Computed values

## Ti3PO2 (P-3m1)
r2SCAN results
average net Bader charge per Ti atom: 1.53 e
average net Bader charge per P atom: -1.53 e
average net Bader charge per O atom: -1.53 e

## ordered Mg₁.₅Zn₀.₅Pt (Pnma)
r2SCAN results
average volume per atom: 17 Å3/atom

## SbTeSe (C2/m)
HSE06 results
computed bandgap: 0.3 eV

## YF3 (P63/m), at 600 K
r2SCAN results
phonon thermal conductivity (κ_ph): 3.6 W/m-K
phonon thermal conductivity of the isotopically pure crystal: 3.6 W/m-K
κ_L at 100 nm grain size: 3.0 W/m-K
phonon thermal diffusivity D_ph: 1.2 mm²/s
volumetric heat capacity at constant volume: 2.97 MJ/(m³ K)
heat-capacity-weighted phonon–phonon linewidth in per cent of frequency: 4.6

## TbTi2Ga4 (I4/mmm)
r2SCAN results
formation energy per atom: -0.6 eV atom⁻¹

## manganese palladium oxide MnPdO₄ (Cmmm)
HSE06 results
computed bandgap: 0.9 eV

## Al₂O₃(011̄2) (R3̄c) deposited on CdCN₂(011̄2) (R3̄m)
r2SCAN+rVV10 results
work of separation: 1.04 J/m^2
shortest film–substrate distance: 1.98 angstrom
interfacial dipole energy: 0.996 eV

## MgH4O2At2 (C2/m), S substituting for O, 1 in 8
MS-PBEl results
remark: doubtful: it includes the strain energy of another functional's geometry
ΔE_sub: 2.9 eV